Computed values

compound	symmetry	system	method	result
Cr0.133Ge0.867Te	R3m	statistically disordered mixed crystal	r²SCAN+rVV10	mixing enthalpy 24.9 meV per atom; alloy interaction parameter 0.431 eV per shared site; net magnetic spin moment μ_spin 0.27 μB/atom; ρ 6.25 g/cm^3; (V − V_Vegard)/V_Vegard -1.4 %
Zn0.75Mn0.25Pd	P4/mmm	statistically disordered mixed crystal	r2SCAN	mixing enthalpy 11.1 meV per atom; alloy interaction parameter 0.118 eV per shared site; ρ 9.92 g/cm^3; (V − V_Vegard)/V_Vegard 0.3 %
Mg0.875Cr0.125S	Fm-3m	random alloy	r2SCAN	mixing enthalpy 22.4 meV per atom; alloy interaction parameter 0.409 eV per shared site; ρ 2.84 g/cm^3; (V − V_Vegard)/V_Vegard 0.5 %
NiMn0.25Cu0.75F6	R-3	random alloy	r²SCAN+U	mixing enthalpy 10.3 meV per atom; alloy interaction parameter 0.440 eV per shared site; net magnetic spin moment μ_spin 0.25 μB/atom; ρ 4.30 g/cm^3; (V − V_Vegard)/V_Vegard 0.1 %
Ta0.5Ho0.5B2	P6/mmm	random alloy	r2SCAN	mixing enthalpy -81.8 meV per atom; alloy interaction parameter -0.982 eV per shared site; ρ 10.54 g/cm^3; (V − V_Vegard)/V_Vegard -2.1 %
Ge1.5Si0.5ON2	Cmc21	statistically disordered mixed crystal	r2SCAN	mixing enthalpy 6.3 meV per atom; alloy interaction parameter 0.084 eV per shared site; ρ 4.18 g/cm^3; (V − V_Vegard)/V_Vegard -0.2 %
Mg0.25Ni0.75Ta2O6	P42/mnm	statistically disordered mixed crystal	r²SCAN+U	mixing enthalpy 0.0 meV per atom; alloy interaction parameter 0.000 eV per shared site; ρ 8.26 g/cm^3; (V − V_Vegard)/V_Vegard 0.0 %
VP0.5Mo0.5O5	P4/n	statistically disordered mixed crystal	r²SCAN+U+rVV10	mixing enthalpy 23.1 meV per atom; alloy interaction parameter 0.648 eV per shared site; ρ 3.89 g/cm^3; (V − V_Vegard)/V_Vegard 0.5 %
ZnSb1.5Ta0.5O6	P42/mnm	statistically disordered mixed crystal	r2SCAN	mixing enthalpy 2.7 meV per atom; alloy interaction parameter 0.064 eV per shared site; ρ 7.05 g/cm^3; (V − V_Vegard)/V_Vegard 0.2 %
MoTe0.5Se1.5	P63/mmc	statistically disordered mixed crystal	r²SCAN+rVV10	mixing enthalpy 11.2 meV per atom; alloy interaction parameter 0.089 eV per shared site; ρ 6.97 g/cm^3; (V − V_Vegard)/V_Vegard 1.1 %
Mn0.25Sc0.75Pd	Pm-3m	random alloy	r2SCAN	mixing enthalpy 19.2 meV per atom; alloy interaction parameter 0.205 eV per shared site; ρ 7.45 g/cm^3; (V − V_Vegard)/V_Vegard 0.3 %